Calculated properties

According to r2SCAN+rVV10, ordered CuSe0.2S0.8 (C2/m) has a cell volume V of 1373 Å³ and a number of atoms in the cell of 80.

At the PET-MAD-S 1.6 (machine-learned potential) level, HfZrSiTa (Pm) shows a cell volume V (8 atoms) of 153.3 Å³.

At the r²SCAN level, Na2Mn2GaTe5 (C2) shows a cell volume V (Z = 2) of 644.4 Å³.

At the r2SCAN+rVV10 level, LiSc3I8 (R-3m) shows a cell volume V (hexagonal axes) of 1226 Å³ and a number of atoms in the cell of 36.

At the r²SCAN level, MoSeI (F-43m) shows a cell volume V of 1196 Å³ and a number of atoms in the cell of 48.

According to r²SCAN, Mn4Pt12B (Im-3m) has a cell volume V (Z = 2) of 501.2 Å³.

According to r2SCAN+rVV10, Ga2Se2Te (R-3m) has a cell volume V (hexagonal axes, Z = 3) of 354.1 Å³.

According to PBEsol, SnSrTa2O6 (P4/mmm) has a cell volume V of 130.1 Å³, a number of atoms in the cell of 10 and a volume per atom of 13.01 Å³.

At the LDA level, Ir2Rh (I4/mmm) shows a cell volume V of 81.82 Å³, a number of formula units Z of 2 and a volume per atom of 13.64 Å³.

At the LDA level, ordered Hf0.5Zr0.5 (P-6m2) shows a cell volume V (2 atoms) of 42.59 Å³ and a volume per atom of 21.29 Å³.

According to SevenNet-0 (machine-learned potential), Ta3Co4Rh (Cmmm) has a cell volume V of 217.6 Å³ and a number of formula units Z of 2.

At the HSE06 level, Ag2CuSn2 (I4mm) shows a cell volume V of 202.5 Å³, a number of formula units Z of 2 and a volume per atom of 20.25 Å³.

At the PBEsol level, hollandite-type KIr4O8 (I4/m) shows a cell volume V of 320.3 Å³ and a number of formula units Z of 2.

According to PBEsol, Si4Ge3C (P3m1) has a cell volume V (Z = 1) of 149.2 Å³.

At the r²SCAN level, LiIn(CO3)2 (R-3) shows a cell volume V (hexagonal axes, Z = 3) of 297.6 Å³.

According to r²SCAN, TaAuZn (F-43m) has a cell volume V (Z = 4) of 213.1 Å³ and a volume per atom of 17.76 Å³.

According to MACE-MPA-0 (machine-learned potential), HfNbTiO6 (P3m1) has a cell volume V of 93.54 Å³ and a number of atoms in the cell of 9.

At the r²SCAN level, CuAl3 (Cmmm) shows a cell volume V (8 atoms) of 117.1 Å³ and a volume per atom of 14.64 Å³.

At the PET-MAD-S 1.6 (machine-learned potential) level, LiMgPtAs (F-43m) shows a cell volume V (Z = 4) of 243.6 Å³.

At the PET-OMat-S (machine-learned potential) level, LaAuCu4 (F-43m) shows a cell volume V of 387.2 Å³, a number of formula units Z of 4 and a volume per atom of 16.13 Å³.

According to PBEsol, FeRhNi4 (Amm2) has a cell volume V (Z = 2) of 133.9 Å³.

At the r2SCAN+rVV10 level, SrGdCuSe3 (Pnma) shows a cell volume V (24 atoms) of 587.0 Å³.

At the PBE level, LiTlSe2 (I-42d) shows a cell volume V of 451.2 Å³ and a number of atoms in the cell of 16.

According to HSE06, RbCuMnS2 (I-4m2) has a cell volume V (Z = 2) of 223.7 Å³.

According to N12, ordered Sc0.25Ga0.5Al0.25N (Pmm2) has a cell volume V (8 atoms) of 92.78 Å³.

According to rVV10, Rb2CdSnCl6 (R-3) has a cell volume V (hexagonal axes, 30 atoms) of 913.0 Å³ and a volume per atom of 30.43 Å³.

At the r²SCAN level, ZrTi3NbN5 (I4mm) shows a cell volume V of 207.7 Å³ and a number of formula units Z of 2.

At the r2SCAN+rVV10 level, K2PdAs2 (Cmcm) shows a cell volume V (Z = 4) of 548.0 Å³.

At the PBE level, α-quartz SiO2 (P3121) shows a cell volume V of 117.0 Å³, a number of atoms in the cell of 9 and a volume per atom of 13.00 Å³.

At the r²SCAN level, MoPt2Si3 (Pmc21) shows a cell volume V (Z = 2) of 176.8 Å³.

At the r²SCAN level, In5Se2S4 (R-3m) shows a cell volume V (hexagonal axes, Z = 3) of 798.6 Å³ and a volume per atom of 24.20 Å³.

According to PBE, Tl4Cu3F12 (P-1) has a cell volume V of 324.5 Å³, a number of atoms in the cell of 19 and a volume per atom of 17.08 Å³.